Calculated properties

When Dy₂BC (Cmcm) (spin-orbit: if heavy) is calculated with isotropic Eliashberg theory in r²SCAN, the isotropic Eliashberg Tc (r2SCAN, SOC-corrected where applicable) is 14.2 K.

When ScCoB₂ (Cmcm) (spin-orbit: if heavy) is calculated with isotropic Eliashberg theory in r²SCAN, the isotropic Eliashberg Tc (r2SCAN, SOC-corrected where applicable) is 0.0 K.